| Compound | Theory | Remark | Cahill-Pohl minimum thermal conductivity at 300 K [W/(m K)] | Cahill-Pohl minimum thermal conductivity at high temperature [W/(m K)] | Longitudinal speed of sound [km/s] | Transverse speed of sound [km/s] |
|---|---|---|---|---|---|---|
| amorphous Si68H20N12 at 2.154 g/cm³ | r²SCAN+rVV10 | a learned potential made the glass | 1.1 | 1.4 | 7.15 | 4.18 |
| amorphous In2O3-SiO2-Ga2O3-SnO2 (29.9 mol% In2O3, 19 mol% SnO2 and 16.1 mol% Ga2O3, balance SiO2) | r²SCAN+rVV10 | a learned potential made the glass | 0.91 | 1.0 | 5.02 | 2.51 |
| amorphous SiO2-doped In2O3 (13.1 mol% SiO2) | r²SCAN+rVV10 | a learned potential made the glass | 0.89 | 0.99 | 4.96 | 2.50 |
| amorphous Al2O3-SiO2-CaO (39.4 mol% SiO2 and 19.7 mol% CaO, balance Al2O3) | r²SCAN+rVV10 | a learned potential made the glass | 1.2 | 1.5 | 6.69 | 3.71 |
| amorphous Zr0.9Ba0.1OxNy (N/(N+O) = 0.4) | r²SCAN+rVV10 | a learned potential made the glass | 0.99 | 1.1 | 5.73 | 3.02 |
| amorphous ZnO-Al2O3-Ga2O3-MgO (22.2 mol% Al2O3, 8.9 mol% MgO and 4.4 mol% Ga2O3, balance ZnO) | r²SCAN+rVV10 | a learned potential made the glass | 1.1 | 1.3 | 5.97 | 3.05 |
| amorphous C0.67H0.33 (2.518 g/cc) | r²SCAN+rVV10 | a learned potential made the glass; the glass is under strong stress | 2.0 | 5.3 | 13.7 | 8.05 |
| amorphous Se38Ge35Te27 | r²SCAN+rVV10 | a learned potential made the glass; its conductivities tend to be high | 0.26 | 0.27 | 2.28 | 1.26 |
| amorphous Ge46Se31Ga12As11 | r²SCAN+rVV10 | a learned potential made the glass; its conductivities tend to be high | 0.48 | 0.49 | 3.51 | 2.00 |
| amorphous Si0.49C0.4H0.11 (2.428 g/cc) | r²SCAN+rVV10 | a learned potential made the glass | 1.5 | 2.1 | 9.11 | 5.82 |
| amorphous SnO2/ZnO/Ga2O3-doped In2O3 (10.8 mol% SnO2, 9 mol% ZnO and 4.5 mol% Ga2O3) | r²SCAN+rVV10 | a learned potential made the glass | 0.90 | 1.0 | 4.99 | 2.50 |
| amorphous As25Sn7Se68 | r²SCAN+rVV10 | a learned potential made the glass; its conductivities tend to be high | 0.25 | 0.26 | 2.13 | 1.14 |
| amorphous Al0.56Hf0.44OxNy (N/(N+O) = 0.13) | r²SCAN+rVV10 | a learned potential made the glass | 1.1 | 1.3 | 5.75 | 3.07 |
| amorphous Nb0.51Ta0.49O2.5 | r²SCAN+rVV10 | a learned potential made the glass | 0.77 | 0.83 | 4.18 | 2.37 |
| amorphous Si0.77Mg0.23OxNy (N/(N+O) = 0.68) | r²SCAN+rVV10 | a learned potential made the glass | 1.5 | 2.1 | 8.67 | 5.01 |
| amorphous C52Si24H19O5 at 2.405 g/cm³ | r²SCAN+rVV10 | a learned potential made the glass | 1.7 | 2.5 | 9.47 | 5.59 |
| amorphous Ta2O5-Al2O3-HfO2 (29.1 mol% HfO2 and 16.2 mol% Al2O3, balance Ta2O5) | r²SCAN+rVV10 | a learned potential made the glass | 0.84 | 0.92 | 4.34 | 2.41 |
| amorphous Ag5Se95 | r²SCAN+rVV10 | a learned potential made the glass; its conductivities tend to be high | 0.25 | 0.26 | 2.12 | 1.14 |
| amorphous La2O3-HfO2-Al2O3 (35.1 mol% La2O3 and 17.6 mol% Al2O3, balance HfO2) | r²SCAN+rVV10 | a learned potential made the glass | 0.81 | 0.88 | 4.64 | 2.39 |
| amorphous SnO2-Ga2O3-ZnO (24.7 mol% ZnO and 23.5 mol% Ga2O3, balance SnO2) | r²SCAN+rVV10 | a learned potential made the glass | 1.0 | 1.2 | 5.44 | 2.83 |
| amorphous Te50Se45As5 | r²SCAN+rVV10 | a learned potential made the glass; its conductivities tend to be high | 0.23 | 0.24 | 2.13 | 1.12 |
| amorphous H0.48Si0.3N0.22 (2.353 g/cc) | r²SCAN+rVV10 | a learned potential made the glass; the glass is under strong stress | 1.6 | 2.2 | 7.96 | 4.23 |
| amorphous Se59As36Ge5 | r²SCAN+rVV10 | a learned potential made the glass; its conductivities tend to be high | 0.26 | 0.26 | 2.17 | 1.16 |
| amorphous Hf0.6Si0.4OxNy (N/(N+O) = 0.5) | r²SCAN+rVV10 | a learned potential made the glass | 0.99 | 1.1 | 5.17 | 2.84 |
| amorphous Y2O3-doped SiO2 (23.5 mol% Y2O3) | r²SCAN+rVV10 | a learned potential made the glass | 1.0 | 1.1 | 5.49 | 3.02 |
| amorphous SnO2-SiO2-ZnO (26 mol% SiO2 and 22 mol% ZnO, balance SnO2) | r²SCAN+rVV10 | a learned potential made the glass | 0.95 | 1.1 | 5.09 | 2.67 |
| amorphous Te49Si31Ge20 | r²SCAN+rVV10 | a learned potential made the glass; its conductivities tend to be high | 0.33 | 0.33 | 2.81 | 1.57 |
| amorphous Si73Ca27 oxide | r²SCAN+rVV10 | a learned potential made the glass | 1.0 | 1.2 | 5.80 | 3.28 |
| amorphous Nb2O5-Ta2O5-TiO2 (30.8 mol% Nb2O5 and 23.1 mol% Ta2O5, balance TiO2) | r²SCAN+rVV10 | a learned potential made the glass | 0.87 | 0.95 | 4.64 | 2.50 |
| amorphous SnO2-ZnO-Ga2O3-In2O3 (32.4 mol% ZnO, 11 mol% Ga2O3 and 4.6 mol% In2O3, balance SnO2) | r²SCAN+rVV10 | a learned potential made the glass | 0.96 | 1.1 | 5.12 | 2.64 |
| amorphous Se57Ge20Si16Sb7 | r²SCAN+rVV10 | a learned potential made the glass; its conductivities tend to be high | 0.31 | 0.31 | 2.52 | 1.38 |
| amorphous SiO2-MgO (47 mol% MgO, balance SiO2) | r²SCAN+rVV10 | a learned potential made the glass | 1.2 | 1.5 | 6.62 | 3.68 |